Formula & Symmetry & Functional & Unit-cell volume [Å³] & Number of formula units Z & Volume per atom [Å³] \\
\hline
intermetallic TaNb3Ni2 & Fmm2 & r²SCAN & 373.2 & 4 & 15.55 \\